{"compound": "B1 Sc2 Se1 Si1", "space_group": "P-6m2, hexagonal", "system": "spin-orbit: if heavy", "method": "r2SCAN meta-GGA", "r2SCAN electron-phonon resistivity at 300 K in the lowest-resistivity direction, including any SOC correction [μΩ-cm]": 13.81, "resistivity anisotropy ρ_max/ρ_min (r2SCAN, with any spin-orbit correction)": 10.69, "Ziman resistivity ρ_e-ph at T = 77 K [μΩ-cm]": 1.47, "temperature coefficient of the phonon-limited resistivity at 300 K (r2SCAN, with any spin-orbit correction) [% per K]": 0.435, "τ_Drude (300 K, r2SCAN, SOC-corrected where applicable) [fs]": 15.5, "r2SCAN plasma energy including any spin-orbit correction [eV]": 3.99}